Computed values

| Compound | Space group | Functional | Result |
|---|---|---|---|
| GeMnMo | F-43m | r2SCAN | volume of the conventional unit cell 185.9 Å³; number of atoms in the cell 12 |
| BaO3W | Pm-3m | PBEsol | unit-cell volume 64.83 Å³; number of formula units Z 1 |
| MgPbSe2 | P3m1 | revPBE | unit cell volume 135.6 Å³; number of atoms in the cell 4 |
| MoZnAs2 | R3m | HSE06 | unit cell volume (hexagonal axes) 218.3 Å³; number of atoms in the cell 12 |
| CoPd4Sr | Cmmm | r2SCAN | unit-cell volume 216.6 Å³; number of formula units Z 2; volume per atom 18.05 Å³ |
| Bi5S2SbTe7 | Cm | rVV10 | volume of the conventional unit cell (Z = 2) 1017 Å³ |
| Cs | Im-3m | PBEsol | cell volume V 216.6 Å³; number of atoms in the cell 2 |
| CdS | P63/mmc | PET-OMAD-S+D3(BJ) (machine-learned potential) | unit-cell volume (Z = 2) 77.44 Å³; volume per atom 19.36 Å³ |
| In2Sc2SeTe3 | R3m | r2SCAN | unit cell volume (hexagonal axes, 24 atoms) 708.2 Å³; volume per atom 29.51 Å³ |
| NaLaNb4O12 | Pm | r2SCAN | conventional cell volume (18 atoms) 242.5 Å³ |
| CsI4KPd | Pmmm | HISS | conventional cell volume (7 atoms) 332.8 Å³; volume per atom 47.55 Å³ |
| AgCu2Ga | F-43m | PBE | unit-cell volume (Z = 4) 230.1 Å³ |
| AlInN3Sc | P3m1 | PBE | unit cell volume 66.36 Å³; number of formula units Z 1 |
| InO4V | P-421m | PBE | unit cell volume 142.8 Å³; number of atoms in the cell 12 |
| Mg3S3Se2Zn2 | Cm | r2SCAN | unit cell volume 453.7 Å³; number of atoms in the cell 20; volume per atom 22.69 Å³ |
| GeSc2Si2 | P4/mbm | r²SCAN+rVV10 | volume of the conventional unit cell 177.6 Å³; number of atoms in the cell 10 |
| MgNi3C | Pm-3m | HSEsol | cell volume V (Z = 1) 52.55 Å³ |
| AgAuGa2La | P4/nmm | optPBE-vdW | cell volume 217.6 Å³; number of formula units Z 2 |
| C2GeSi | R3m | PBEsol | cell volume (hexagonal axes) 138.5 Å³; number of formula units Z 3 |
| Heusler Co2GaMn | Fm-3m | PBEsol | volume of the conventional unit cell (Z = 4) 178.7 Å³; volume per atom 11.17 Å³ |
| RbCd2BO3Cl2 | R32 | HISS | volume of the conventional unit cell (hexagonal axes, Z = 3) 687.3 Å³ |
| Tb16IrP15 | Im-3m | r2SCAN | cell volume V (Z = 2) 1482 Å³ |
| SbTe3Tl3 | R3m | r²SCAN+rVV10 | cell volume (hexagonal axes, Z = 3) 744.5 Å³ |
| AlBaZn2 | R-3m | MS2 | unit-cell volume (hexagonal axes) 296.8 Å³; number of atoms in the cell 12 |
| Cs3Sc8Th3Se16 | R-3m | PBEsol | volume of the unit cell (hexagonal axes, Z = 3) 2369 Å³; volume per atom 26.32 Å³ |
| AsB4Mo10P | I422 | PBEsol | cell volume V (Z = 2) 396.5 Å³ |
| Tl5I6 | C2/m | r²SCAN+rVV10 | volume of the conventional unit cell 920.5 Å³; number of atoms in the cell 22 |
| Sr2MnZrO6 | Fm-3m | HSE06 | unit cell volume (Z = 4) 491.2 Å³ |
| Nb2InC MAX phase | P63/mmc | r2SCAN | unit cell volume 126.5 Å³; number of atoms in the cell 8 |
| Al2As4Ga5Sb3 | R3m | PET-OMAD-S (machine-learned potential) | conventional cell volume (hexagonal axes) 1061 Å³; number of formula units Z 3 |
| Cu2La2Tl | P4/mbm | PBE | unit cell volume (10 atoms) 249.1 Å³; volume per atom 24.91 Å³ |
| Mg2Te3Zn | I-4m2 | PET-OMAD-S (machine-learned potential) | volume of the unit cell 377.8 Å³; number of atoms in the cell 12 |